First-principles data

[PBEsol, Reuss's bound at 300 K] Os2PrB2 (Fddd): Reuss bulk modulus at 300 K by PBEsol = 201 GPa
[PBEsol, Reuss's bound at 300 K] Zn4PdPr (P-6m2): Reuss bulk modulus at 300 K by PBEsol = 92.9 GPa
[PBEsol, Reuss's bound at 300 K] Nb5Sb2Te2 (C2/m): Reuss bulk modulus at 300 K by PBEsol = 100.4 GPa
[PBEsol, Reuss's bound at 300 K] InTh3N (Pm-3m): Reuss bulk modulus at 300 K by PBEsol = 99 GPa
[PBEsol, Reuss's bound at 300 K] TcYB2 (Pnma): Reuss bulk modulus at 300 K by PBEsol = 190.4 GPa
[PBEsol, Reuss's bound at 300 K] PrB6 (Pm-3m): Reuss bulk modulus at 300 K by PBEsol = 173 GPa
[PBEsol, Reuss's bound at 300 K] La3Si2As2 (R-3m): Reuss bulk modulus at 300 K by PBEsol = 73.4 GPa
[PBEsol, Reuss's bound at 300 K] Cu4La5P4O4Cl2 (I4/mmm): Reuss bulk modulus at 300 K by PBEsol = 82.4 GPa